According to DFT (r2SCAN), BSi$_{2}$P (I-42d) has a volume of the unit cell (Z = 4) of 243.2 Å³. At the MACE-MPA-0 (machine-learned potential) level, Mg$_{2}$Hg$_{4}$S$_{2}$Te$_{3}$Se (Cm) shows a conventional cell volume (Z = 2) of 752.8 Å³. At the rVV10 level, Nb4C2SnS (P-6m2) shows a unit cell volume (Z = 1) of 122.4 Å³ and a volume per atom of 15.30 Å³. At the DFT (r2SCAN) level, Cs2RbAlH6 (Fm-3m) shows a conventional cell volume (Z = 4) of 726.4 Å³. According to BEEF-vdW, Mg$_{2}$AgHg$_{3}$ intermetallic (R-3m) has a cell volume (hexagonal axes, Z = 3) of 440.8 Å³. At the DFT (PBE) level, PtPdSi2 (Pmc21) shows a volume of the conventional unit cell (Z = 2) of 121.8 Å³. According to hybrid DFT (HSE06), Ti$_{2}$Cr$_{2}$C$_{3}$N (R-3m) has a volume of the unit cell (hexagonal axes, Z = 3) of 211.2 Å³. At the r2SCAN0 level, thortveitite-type yttrium disilicate shows a cell volume of 283.1 Å³ and a number of formula units Z of 2. At the r2SCAN+rVV10 level, Sb$_{2}$F$_{5}$ (C2) shows a unit cell volume (84 atoms) of 1359 Å³. According to LDA+U, zinc aluminate spinel (Fd-3m) has a volume of the conventional unit cell of 516.8 Å³, a number of formula units Z of 8 and a volume per atom of 9.229 Å³. According to r2SCAN+D4, Zr$_{4}$O$_{2}$N$_{3}$F$_{3}$ (P1) has a volume of the unit cell (12 atoms) of 148.2 Å³. At the BEEF-vdW level, CaH$_{2}$CdO$_{2}$Cl$_{2}$ (P3m1) shows a volume of the unit cell of 135.1 Å³ and a number of atoms in the cell of 8. At the DFT (r2SCAN) level, Ba$_{2}$Pd$_{4}$ZnIn$_{3}$ intermetallic (P-4m2) shows a unit-cell volume of 239.8 Å³, a number of formula units Z of 1 and a volume per atom of 23.98 Å³. According to rVV10, the strontium ruthenium oxide SrRu$_{2}$O$_{6}$ (P-31m) has a unit cell volume (9 atoms) of 124.5 Å³. At the DFT (r2SCAN) level, Hg$_{4}$SeS$_{3}$ (P-43m) shows a unit cell volume of 215.0 Å³ and a number of formula units Z of 1. According to DFT (LDA), AlBNAs (Pmm2) has a volume of the unit cell of 47.83 Å³ and a number of atoms in the cell of 4.